DFT-r2SCAN predicts that BaMo6O12 in R-3 has a density of 6.31 g/cm3, a decomposition energy (negative if stable) of 48 meV/atom and an atomisation energy per atom of 5.84 eV per atom.
DFT-r2SCAN gives Ti10GeSb6 in P-31m an unscreened plasma frequency of 1.91 eV, a root mean square (RMS) electron velocity on the Fermi surface of 1.88 ×10⁵ m/s, an interconnect figure of merit ρλ of 29.3 ×10⁻¹⁶ Ω m², a smallest principal plasma frequency of 1.72 eV, a maximum plasma frequency of 2.23 eV and a ρ_0λ along the best axis of 23.5 ×10⁻¹⁶ Ω m².
r2SCAN+rVV10 gives I-42m Ag2BaGeS4(110) with a P21/m HfSe3(001) overlayer a work of separation of 0.44 J/m2, a smallest cross-interface atomic separation of 2.78 Å and an interface dipole of 0.93 eV.
r2SCAN+D3(BJ) predicts that 1T-HfSe2 in P-3m1 has a lowest zone-centre optic mode frequency (negative when imaginary) of 104.7 cm⁻¹.